Calculated properties

triclinic Ba1 Bi2 O4 [No. 2] / Meep, on r2SCAN+rVV10 with the gap of HSE06 / wire-grid extinction ratio at 193 nm: 42.4 dB / wire-grid transmittance at 193 nm: 27 %
Sr [Fm-3m] / Meep, on r2SCAN / wire-grid extinction ratio at 193 nm: -1.7 dB / wire-grid transmittance at 193 nm: 11 %
orthorhombic Ca3 O1 Si1 [No. 62] / Meep, on r2SCAN with the gap of HSE06 / wire-grid extinction ratio at 193 nm: 12.4 dB / wire-grid transmittance at 193 nm: 24 %